Simulation summary

According to PET-OMat-S (machine-learned potential), Ca2 Cu1 Ga1 Rh1 (No. 44) (pressurized to 0.5 GPa) has a lowest optical phonon at the zone centre (negative if imaginary) of 102.9 cm⁻¹.
At the DFT-PBEsol level, B1 Ga4 P5 (No. 119) shows a volume of 18.2 Å³/atom.
At the DFT (r2SCAN) level, Au1 O1 S1 Y1 (No. 17) shows a volume of 21.2 Å³/atom.
According to r2SCAN+rVV10, Bi1 Cl6 Li1 Sn1 (No. 163) has a distance to the next valence band of 0.29 eV.